Computed values

formula & space group & case & method & remark & result \\
\hline
PO2F & P212121 & holes & r2SCAN + SOC & The holes are so heavy that they may hop rather than move in bands, which the calculation assumes & Seebeck coefficient at 300 K (doping 1e+18 per cm³) 772 μV/K; Seebeck coefficient at 300 K (doping 1e+19 per cm³) 574 μV/K; Seebeck coefficient at 300 K (doping 1e+20 per cm³) 376 μV/K; Seebeck coefficient at 300 K (doping 1e+21 per cm³) 186 μV/K \\
Ca$_{4}$Al$_{6}$O$_{12}$S & I$\bar{4}$3m & hole-type charge carriers & r2SCAN + SOC & The holes are so heavy that they may hop rather than move in bands, which the calculation assumes & Seebeck coefficient at 300 K (doping 1e+18 per cm³) 806 μV/K; Seebeck coefficient at 300 K (doping 1e+19 per cm³) 608 μV/K; Seebeck coefficient at 300 K (doping 1e+20 per cm³) 409 μV/K; Seebeck coefficient at 300 K (doping 1e+21 per cm³) 206 μV/K \\
BaScF$_{5}$ & C2/c & electrons in the conduction band & HSE06 + SOC & The electrons are so heavy that they may hop rather than move in bands, which the calculation assumes & Seebeck coefficient at 300 K (doping 1e+18 per cm³) -787 μV/K; Seebeck coefficient at 300 K (doping 1e+19 per cm³) -589 μV/K; Seebeck coefficient at 300 K (doping 1e+20 per cm³) -391 μV/K; Seebeck coefficient at 300 K (doping 1e+21 per cm³) -196 μV/K \\
BaGa$_{2}$O$_{4}$ & Cmc2$_{1}$ & electrons in the conduction band & r2SCAN + SOC & - & Seebeck coefficient at 300 K (doping 1e+18 per cm³) -368 μV/K; Seebeck coefficient at 300 K (doping 1e+19 per cm³) -181 μV/K; Seebeck coefficient at 300 K (doping 1e+20 per cm³) -53 μV/K \\
BaAl$_{2}$O$_{4}$ & Ama2 & hole-type charge carriers & r2SCAN + SOC & - & Seebeck coefficient at 300 K (doping 1e+18 per cm³) 595 μV/K; Seebeck coefficient at 300 K (doping 1e+19 per cm³) 397 μV/K; Seebeck coefficient at 300 K (doping 1e+20 per cm³) 210 μV/K; Seebeck coefficient at 300 K (doping 1e+21 per cm³) 88 μV/K \\
Sr2Sc2O5 & C2/m & electrons & HSE06 + SOC & - & Seebeck coefficient at 300 K (doping 1e+18 per cm³) -556 μV/K; Seebeck coefficient at 300 K (doping 1e+19 per cm³) -359 μV/K; Seebeck coefficient at 300 K (doping 1e+20 per cm³) -175 μV/K; Seebeck coefficient at 300 K (doping 1e+21 per cm³) -49 μV/K \\
cubic LaAlO3 & Pm-3m & holes & HSE06 + SOC & - & Seebeck coefficient at 300 K (doping 1e+18 per cm³) 708 μV/K; Seebeck coefficient at 300 K (doping 1e+19 per cm³) 510 μV/K; Seebeck coefficient at 300 K (doping 1e+20 per cm³) 316 μV/K; Seebeck coefficient at 300 K (doping 1e+21 per cm³) 143 μV/K \\
Al2GeO5 & Pnnm & holes & HSE06 + SOC & - & Seebeck coefficient at 300 K (doping 1e+18 per cm³) 660 μV/K; Seebeck coefficient at 300 K (doping 1e+19 per cm³) 462 μV/K; Seebeck coefficient at 300 K (doping 1e+20 per cm³) 268 μV/K; Seebeck coefficient at 300 K (doping 1e+21 per cm³) 107 μV/K \\